Compound, Space group, Functional, Result
Nb4V2CN, P-3m1, GGA-PBEsol, unit cell volume (Z = 1) 110.4 Å³; volume per atom 13.80 Å³
Ag2CuAsSe4, I-4, r²SCAN, unit cell volume (16 atoms) 389.1 Å³; volume per atom 24.32 Å³